First-principles data

r2SCAN with HSE06 band edges predicts that a nitrogen-on-oxygen substitution in NaCa2Si3O8(OH) (No. 2) (crystallographic site 2i, (x, y, z) = (0.23, 0.59, 0.6)) has a charge-state transition level (0/+) referenced to the VBM of 0.34 eV, a charge-state transition level (0/+) under the CBM of 6.42 eV, a charge-state transition level (-/0) referenced to the VBM of 2.84 eV and a charge-state transition level (-/0) under the CBM of 3.92 eV.

r2SCAN + spin-orbit coupling gives electrons as charge carriers in potassium hexafluoroarsenate (No. 148) a largest ratio of power factor to scattering time at room temperature of 3.8 ×10¹⁰ W/(m K² s), a largest ratio of power factor to scattering time at 600 K of 10 ×10¹⁰ W/(m K² s) and a largest ratio of power factor to scattering time at 900 K of 17 ×10¹⁰ W/(m K² s).

PBEsol predicts that Ba4Sn3GeO12 (No. 1) has a low-frequency dielectric constant of 12.

r²SCAN gives a random alloy of BaMgAgGe2 (I4/mmm) a mixing energy of -6.9 meV per atom, a symmetric Margules parameter W of -0.069 eV per shared site, a D_calc of 5.80 g cm⁻³ and a volume in excess of the Vegard's law prediction of -0.4 %.

r2SCAN and r2SCAN+rVV10 gives Ag2In2TeS3 (No. 5) a largest component of the Pockels tensor of 6.24 pm/V, a max. electro-optic FOM (n³r) of 129 pm/V and a largest electro-optic n³r normalised to the permittivity along the field of 12.0 pm/V.

r2SCAN, for its lowest face predicts that Ti8Re2Os7Si2 (No. 139) has a surface energy of 2.73 J/m2 and a work function Φ of 4.60 eV.

HSE06 gives sulfur trioxide (No. 62) (remark: doubtful: it relaxed to a cell whose proportions differ from the given one's by over 8%) a calculated electronic band gap of 2.5 eV.

r²SCAN gives plutonium (No. 11) an E_f of 0.0 eV per atom.